Computed values

We ran r2SCAN meta-GGA on Fe4TlSb12 in Im-3 and found that its atomic volume is 23.4 Å^3/atom.
When Al6PAs3Sb2 in #156 (4 GPa) is calculated with DFT (PBE), the atomic volume is 23.8 Å^3/atom.